Calculated properties

formula	symmetry	theory	colour CIELAB (L*)	colour CIELAB (a*)	colour CIELAB (b*)	colour CIELAB (C*)
SnSbSe3	R3m	r2SCAN+rVV10	76	-1	0.00	1
ordered Ba0.5Sr0.5Sn2	F-43m	r2SCAN meta-GGA	85	1	12	12